r2SCAN+D3(BJ) predicts that WReS2Se2 (Cm) has a unit-cell volume of 230.2 Å³, a number of formula units Z of 2 and a volume per atom of 19.18 Å³.